{"compound": "rhombohedral In₅PAs₃Sb", "space_group": "R3m, #160", "method": "PET-OMat-S (machine-learned potential)", "conventional cell volume (hexagonal axes, 30 atoms) [Å³]": 909.7}
{"compound": "rhombohedral Zn₄STe₃", "space_group": "R3m, #160", "method": "DFT-PBEsol", "unit cell volume (hexagonal axes) [Å³]": 616.1, "number of atoms in the cell": 24}
{"compound": "tetragonal Ga₂CS", "space_group": "I4̄2d, #122", "method": "DFT-HSE06", "volume of the conventional unit cell [Å³]": 253.0, "number of atoms in the cell": 16, "volume per atom [Å³]": 15.81}
{"compound": "trigonal Ba₈LaZn₃Ta₆O₂₇", "space_group": "P3̄1m, #162", "method": "DFT-r2SCAN", "volume of the unit cell [Å³]": 614.2, "number of atoms in the cell": 45}
{"compound": "hexagonal YMg₂Al₆", "space_group": "P6/mmm, #191", "method": "DFT-r2SCAN", "unit cell volume [Å³]": 174.6, "number of formula units Z": 1}
{"compound": "rhombohedral NiAuSn₆", "space_group": "R3̄, #148", "method": "DFT-PBEsol", "unit cell volume (hexagonal axes) [Å³]": 563.0, "number of atoms in the cell": 24, "volume per atom [Å³]": 23.46}
{"compound": "tetragonal ScPbSe₂", "space_group": "P4/mmm, #123", "method": "DFT-PBE", "volume of the unit cell [Å³]": 102.0, "number of formula units Z": 1}
{"compound": "monoclinic BaAg₂SnS₂Se₂", "space_group": "C2, #5", "method": "PET-OMat-S+D3(BJ) (machine-learned potential)", "unit-cell volume (Z = 2) [Å³]": 417.9}